Simulation summary

At the r²SCAN level, W₇₆Zn₂₄ amorphous alloy (at.%) (remark: a learned potential made the glass; some cells are partly ordered; not converged) shows a Seebeck coefficient at 300 K of 1.4 μV K⁻¹.